r²SCAN gives Li3Pr8CuTa4O24 (space group P-1) (remark: 4f levels left out) a calculated band-gap energy of 1.25 eV.
r²SCAN gives SrPd3Hf4O12 (space group Im-3, #204) a formation energy relative to the convex hull of 83 meV per atom, an energy of cohesion of 6.40 eV per atom, a crystallographic density Dx of 9.02 g/cc and an E_form (SOC) of -2.720 eV per atom.
r²SCAN predicts that Sc3RhGa2AlSn2 (space group Amm2, #38) has a Rh-site Vzz of -3.03 ×10²¹ V/m², an asymmetry parameter η of the Rh EFG tensor of 0.18, a Ga-site Vzz of -8.42 ×10²¹ V/m², an asymmetry parameter η of the Ga EFG tensor of 0.25, a magnitude of the Ga quadrupole coupling constant of 34.8 MHz and a Ga NQR frequency ν_NQR (highest line) of 17.6 MHz.
r²SCAN gives goosecreekite (CaAl2Si6O16·5H2O) a 46 component of the elastic stiffness tensor in Voigt notation of -4.8 GPa.
r²SCAN and r²SCAN+rVV10 predicts that Ba2LuInSe5 (space group Cmc21) has an ε∞ of 6.10, an ionic dielectric constant of 6.93, an optical refractive index of 2.47, an optical anisotropy Δn of 0.092, a below-bandgap Fresnel reflectance of 0.180 and an optical polarizability of 39.6 Å³ per formula unit.
r²SCAN+U predicts that CoPdPt2O6 (space group Cmmm, #65) (at 600 K) has a 50% quantile of the κL-weighted phonon frequency distribution of 74 cm-1 and a 90% quantile of the κL-weighted phonon frequency distribution of 244 cm-1.
r²SCAN+rVV10 gives orthorhombic dicalcium stannide (100) with a monoclinic LSO(11-1) overlayer an interface separation energy of 1.41 J/m2, a shortest interatomic distance across the interface of 2.22 Å and an interface dipole potential step ΔV of -0.569 eV.
r²SCAN gives Co5Ga6 (space group Immm, #71) a maximum spin moment within an atomic sphere of 0.80 μ_B.
r²SCAN predicts that Sc2MoMn (space group P4mm, #99) has an electronic DOS at the Fermi energy of 0.97 per eV per atom.
r²SCAN predicts that Co3Nb2O8 (space group P-1, #2) has a lowest Γ-point phonon frequency excluding acoustic modes (imaginary reported as negative) of 128.8 cm-1.
r²SCAN predicts that YPt2Cu3 (space group Imm2, #44) has an electronic DOS at the Fermi energy of 0.22 per eV per atom.
r²SCAN + SOC predicts that NaAuTe (space group P63/mmc) (remark: The undoped crystal's own electrons and holes change the coefficient by 10 μV/K or more up to 10²⁰ per cm³ at 300 K, up to 10²⁰ at 600 K and up to 10²⁰ at 900 K, and the second set's often at heavier doping and lower temperature too. Those values, of which some even have their sign reversed, hang on the overlap, and on giving electrons and holes the same relaxation time. r2SCAN can close a real gap) has an electrical conductivity per relaxation time σ/τ of the undoped material at 300 K of 8.9 ×10¹⁸ per Ω m s, an electrical conductivity per relaxation time σ/τ of the undoped material at 600 K of 13 ×10¹⁸ per Ω m s and an electrical conductivity per relaxation time σ/τ of the undoped material at 900 K of 18 ×10¹⁸ per Ω m s.
r²SCAN gives TaCrNi (space group Amm2, #38) a N(EF) with SOC of 0.90 per eV per atom and a cohesive energy with SOC of 5.27 eV per atom.
r²SCAN0 gives Ca2BN2H (space group I4/mmm, #139) a calculated band-gap energy of 4.33 eV.
r²SCAN with HSE06 band edges gives Ni incorporated on the Sn sublattice in Tb3CuSnS7 (space group P63, #173) (remark: further charges may be stable; 4f levels left out) a trap level Et − Ev (0/−) of 0.34 eV, a trap depth Ec − Et (0/−) of 2.22 eV, a trap level Et − Ev (−/2−) of 1.19 eV, a trap depth Ec − Et (−/2−) of 1.38 eV, a trap level Et − Ev (2−/4−) of 2.38 eV and a trap depth Ec − Et (2−/4−) of 0.18 eV.
r²SCAN predicts that MnNb3S6 (space group P6322) has a Mn 3d contribution to N(EF) in states per eV per Mn atom of 0.21, a Nb 4d contribution to N(EF) in states per eV per Nb atom of 0.76 and a S 3p contribution to N(EF) in states per eV per S atom of 0.11.